Calculated properties

NaBeP (#198); r²SCAN+rVV10; unit-cell volume: 206.3 Å³; number of formula units Z: 4
TlNb<sub>3</sub>O<sub>8</sub> (#11); r²SCAN+rVV10; unit-cell volume (24 atoms): 378.2 Å³
RuGe (C2/m); SevenNet-l3i5 (machine-learned potential); unit cell volume: 253.5 Å³; number of atoms in the cell: 16
La<sub>3</sub>IrSi<sub>2</sub> (#62); DFT-r2SCAN; volume of the conventional unit cell: 627.8 Å³; number of atoms in the cell: 24; volume per atom: 26.16 Å³
Mn<sub>6</sub>AuGaC<sub>2</sub> (#123); SevenNet-l3i5 (machine-learned potential); volume of the unit cell (10 atoms): 119.7 Å³; volume per atom: 11.97 Å³
akimotoite (MgSiO3) (R-3); DFT-PBE; cell volume V (hexagonal axes, Z = 6): 271.3 Å³; volume per atom: 9.044 Å³
Ga<sub>2</sub>AlP<sub>2</sub>Sb (#119); PET-OMAD-S (machine-learned potential); unit-cell volume (12 atoms): 273.0 Å³
Cu3AsSe4 (I-42m); DFT-PBEsol; cell volume V (16 atoms): 338.2 Å³; volume per atom: 21.14 Å³
Mn2S3 (R-3c); DFT-PBEsol; unit-cell volume (hexagonal axes, Z = 6): 434.2 Å³
NaInAl<sub>2</sub>Te<sub>4</sub> (#97); r²SCAN+rVV10; volume of the conventional unit cell: 470.9 Å³; number of formula units Z: 2
WMoC<sub>2</sub> (#25); DFT-PBEsol; unit cell volume: 41.00 Å³; number of formula units Z: 1
WC-type VN; PET-OMAD-S (machine-learned potential); volume of the unit cell: 16.66 Å³; number of atoms in the cell: 2; volume per atom: 8.328 Å³
β-Nb<sub>3</sub>Br<sub>8</sub>; RPBE (remark: it relaxed far from the starting structure); unit cell volume (hexagonal axes): 2247 Å³; number of formula units Z: 6; volume per atom: 34.05 Å³
Sr<sub>2</sub>NiTeO<sub>6</sub> (#87); DFT-PBE (remark: not the ground state); cell volume (20 atoms): 255.9 Å³
YAuTe2 (P3m1); DFT-HSE06; conventional cell volume: 123.7 Å³; number of formula units Z: 1; volume per atom: 30.92 Å³
P<sub>2</sub>TaNbO<sub>8</sub> (#119); DFT (LDA); conventional cell volume (24 atoms): 249.7 Å³
pyrite-type MgTe<sub>2</sub>; HSEsol; unit cell volume: 341.6 Å³; number of atoms in the cell: 12
CaZrH<sub>6</sub> (#200); DFT-r2SCAN; unit cell volume: 62.56 Å³; number of formula units Z: 1
SrRh(PO<sub>4</sub>)<sub>2</sub> (#12); DFT-r2SCAN; unit cell volume: 304.1 Å³; number of formula units Z: 2
Mg<sub>3</sub>BN<sub>3</sub> (#123); DFT (LDA); conventional cell volume (7 atoms): 72.04 Å³; volume per atom: 10.29 Å³
Sr<sub>4</sub>As (#221); LAK; unit cell volume (5 atoms): 241.5 Å³
CuAuZnSiSe4 (I-4); DFT-HSE06; conventional cell volume (16 atoms): 364.0 Å³; volume per atom: 22.75 Å³
WNi<sub>4</sub>P<sub>16</sub> (#15); DFT-r2SCAN; volume of the unit cell: 1217 Å³; number of formula units Z: 4
PtO(SeO<sub>4</sub>) (#82); r²SCAN+rVV10; cell volume: 675.4 Å³; number of atoms in the cell: 56